{"formula": "BeS2Zn", "sg": "P63mc, hexagonal", "xc": "PET-OMat-S (machine-learned potential)", "elastic constant C44 [GPa]": 39.09, "polycrystalline Poisson's ratio ν (Hill average)": 0.259, "longitudinal wave velocity of the polycrystalline aggregate [km s⁻¹]": 6.431, "transverse elastic wave velocity in the polycrystal [km s⁻¹]": 3.667, "Debye temperature from elastic constants [K]": 469.1}